DFT results

Within DFT (r2SCAN), BeSnAsP in No. 9 is found to have an arsenic electric field gradient (Vzz) of -20.2 ×10²¹ V/m², an asymmetry parameter of the electric field gradient at As of 0.40, a size of the As NMR quadrupolar coupling CQ of 152 MHz, a highest As NQR frequency of 78.0 MHz, a phosphorus electric field gradient (Vzz) of -8.01 ×10²¹ V/m² and an asymmetry parameter of the electric field gradient at P of 0.53.
Within r2SCAN+rVV10, AgMnSnTe3 in No. 11 is found to have a silver electric field gradient (Vzz) of -6.18 ×10²¹ V/m², an asymmetry parameter of the electric field gradient at Ag of 0.17, a manganese electric field gradient (Vzz) of 3.48 ×10²¹ V/m², an asymmetry parameter of the electric field gradient at Mn of 0.06, a size of the Mn NMR quadrupolar coupling CQ of 27.8 MHz and a highest Mn NQR frequency of 8.33 MHz.
Ti4VIr5 in No. 47 was studied in DFT (r2SCAN), where its vanadium electric field gradient (Vzz) equals -1.19 ×10²¹ V/m², its asymmetry parameter of the electric field gradient at V equals 0.94, its size of the V NMR quadrupolar coupling CQ equals 1.50 MHz and its highest V NQR frequency equals 0.291 MHz.
double perovskite LiPr2OsO6 was studied in DFT (r2SCAN), where its lithium electric field gradient (Vzz) equals -0.058 ×10²¹ V/m², its size of the Li NMR quadrupolar coupling CQ equals 0.056 MHz and its highest Li NQR frequency equals 0.029 MHz.
C18H28N4O2S2Si in No. 2 was studied in r2SCAN+rVV10, where its silicon electric field gradient (Vzz) equals 1.65 ×10²¹ V/m², its asymmetry parameter of the electric field gradient at Si equals 0.57, its oxygen electric field gradient (Vzz) equals 13.2 ×10²¹ V/m², its asymmetry parameter of the electric field gradient at O equals 0.46, its size of the O NMR quadrupolar coupling CQ equals 8.16 MHz and its highest O NQR frequency equals 2.36 MHz.
Within DFT (r2SCAN), CaFeTa2N4 in No. 63 is found to have a calcium electric field gradient (Vzz) of 2.99 ×10²¹ V/m², an asymmetry parameter of the electric field gradient at Ca of 0.14, a size of the Ca NMR quadrupolar coupling CQ of 2.95 MHz, a highest Ca NQR frequency of 0.632 MHz, an iron electric field gradient (Vzz) of -3.27 ×10²¹ V/m² and an asymmetry parameter of the electric field gradient at Fe of 0.86.
Within DFT (r2SCAN), RuRh3 in No. 123 is found to have a ruthenium electric field gradient (Vzz) of -0.95 ×10²¹ V/m², an asymmetry parameter of the electric field gradient at Ru of 0.00, a size of the Ru NMR quadrupolar coupling CQ of 10.6 MHz and a highest Ru NQR frequency of 3.18 MHz.
CaLaCrWO6 in No. 7 was studied in r2SCAN+U, where its calcium electric field gradient (Vzz) equals -1.96 ×10²¹ V/m², its asymmetry parameter of the electric field gradient at Ca equals 0.35, its size of the Ca NMR quadrupolar coupling CQ equals 1.93 MHz, its highest Ca NQR frequency equals 0.409 MHz, its lanthanum electric field gradient (Vzz) equals -9.84 ×10²¹ V/m² and its asymmetry parameter of the electric field gradient at La equals 0.71.
BaSr2(AsO4)2 in No. 166 was studied in DFT (r2SCAN), where its barium electric field gradient (Vzz) equals -21.9 ×10²¹ V/m², its asymmetry parameter of the electric field gradient at Ba equals 0.00, its size of the Ba NMR quadrupolar coupling CQ equals 125 MHz, its highest Ba NQR frequency equals 62.4 MHz, its strontium electric field gradient (Vzz) equals -5.09 ×10²¹ V/m² and its asymmetry parameter of the electric field gradient at Sr equals 0.00.
Pt5TlSi in P4/mmm was studied in DFT (r2SCAN), where its thallium electric field gradient (Vzz) equals 7.16 ×10²¹ V/m², its asymmetry parameter of the electric field gradient at Tl equals 0.00 and its asymmetry parameter of the electric field gradient at Si equals 0.00.
SrNi2Cu in No. 166 was studied in DFT (r2SCAN), where its strontium electric field gradient (Vzz) equals -8.66 ×10²¹ V/m², its asymmetry parameter of the electric field gradient at Sr equals 0.00, its size of the Sr NMR quadrupolar coupling CQ equals 63.9 MHz, its highest Sr NQR frequency equals 10.6 MHz, its nickel electric field gradient (Vzz) equals 1.25 ×10²¹ V/m² and its asymmetry parameter of the electric field gradient at Ni equals 0.00.
LaZn2Ga in No. 194 was studied in DFT (r2SCAN), where its lanthanum electric field gradient (Vzz) equals 4.24 ×10²¹ V/m², its asymmetry parameter of the electric field gradient at La equals 0.00, its size of the La NMR quadrupolar coupling CQ equals 21.1 MHz, its highest La NQR frequency equals 4.52 MHz, its zinc electric field gradient (Vzz) equals 1.55 ×10²¹ V/m² and its asymmetry parameter of the electric field gradient at Zn equals 0.00.
La2Ni2Si in No. 71 was studied in DFT (r2SCAN), where its lanthanum electric field gradient (Vzz) equals 8.50 ×10²¹ V/m², its asymmetry parameter of the electric field gradient at La equals 0.82, its size of the La NMR quadrupolar coupling CQ equals 42.3 MHz, its highest La NQR frequency equals 8.41 MHz, its nickel electric field gradient (Vzz) equals 4.91 ×10²¹ V/m² and its asymmetry parameter of the electric field gradient at Ni equals 0.14.
TlCeHgSe3 in No. 63 was studied in r2SCAN+rVV10, where its thallium electric field gradient (Vzz) equals 3.81 ×10²¹ V/m².
Within DFT (r2SCAN), BaMo3O10 in P21/c is found to have a barium electric field gradient (Vzz) of -10.2 ×10²¹ V/m², an asymmetry parameter of the electric field gradient at Ba of 0.30, a size of the Ba NMR quadrupolar coupling CQ of 58.2 MHz and a highest Ba NQR frequency of 29.5 MHz.
Within DFT (r2SCAN), HfRhGe in No. 189 is found to have a hafnium electric field gradient (Vzz) of 3.04 ×10²¹ V/m², an asymmetry parameter of the electric field gradient at Hf of 0.74, a size of the Hf NMR quadrupolar coupling CQ of 247 MHz, a highest Hf NQR frequency of 49.9 MHz, a rhodium electric field gradient (Vzz) of -2.08 ×10²¹ V/m² and an asymmetry parameter of the electric field gradient at Rh of 0.88.
Within DFT (r2SCAN), TiTaB4 in No. 119 is found to have a titanium electric field gradient (Vzz) of -0.64 ×10²¹ V/m², an asymmetry parameter of the electric field gradient at Ti of 0.00, a size of the Ti NMR quadrupolar coupling CQ of 3.85 MHz, a highest Ti NQR frequency of 0.825 MHz, a tantalum electric field gradient (Vzz) of -6.68 ×10²¹ V/m² and an asymmetry parameter of the electric field gradient at Ta of 0.00.
Within DFT (r2SCAN), UWC2 in No. 62 is found to have a tungsten electric field gradient (Vzz) of 19.6 ×10²¹ V/m² and an asymmetry parameter of the electric field gradient at W of 0.41.
Within DFT (r2SCAN), La2ZnSi in No. 11 is found to have a silicon electric field gradient (Vzz) of 1.05 ×10²¹ V/m².
Within DFT (r2SCAN), TlCr2V3S8 in Cm is found to have a thallium electric field gradient (Vzz) of -4.56 ×10²¹ V/m² and an asymmetry parameter of the electric field gradient at Tl of 0.13.
AcZnAsO in P4/nmm was studied in DFT (r2SCAN), where its arsenic electric field gradient (Vzz) equals -2.09 ×10²¹ V/m², its asymmetry parameter of the electric field gradient at As equals 0.00, its size of the As NMR quadrupolar coupling CQ equals 15.7 MHz, its highest As NQR frequency equals 7.84 MHz, its oxygen electric field gradient (Vzz) equals 0.69 ×10²¹ V/m² and its asymmetry parameter of the electric field gradient at O equals 0.00.
Within r2SCAN+U, Li2MgMnF6 in No. 146 is found to have a magnesium electric field gradient (Vzz) of 0.19 ×10²¹ V/m², an asymmetry parameter of the electric field gradient at Mg of 0.00, a size of the Mg NMR quadrupolar coupling CQ of 0.913 MHz, a highest Mg NQR frequency of 0.274 MHz, a manganese electric field gradient (Vzz) of 1.11 ×10²¹ V/m² and an asymmetry parameter of the electric field gradient at Mn of 0.00.
In3CrO6 in No. 14 was studied in r2SCAN+U, where its chromium electric field gradient (Vzz) equals 3.53 ×10²¹ V/m², its asymmetry parameter of the electric field gradient at Cr equals 0.64, its size of the Cr NMR quadrupolar coupling CQ equals 12.8 MHz and its highest Cr NQR frequency equals 6.82 MHz.
Ta4W2Al3C3 in No. 15 was studied in DFT (r2SCAN), where its tungsten electric field gradient (Vzz) equals 1.12 ×10²¹ V/m² and its asymmetry parameter of the electric field gradient at W equals 0.31.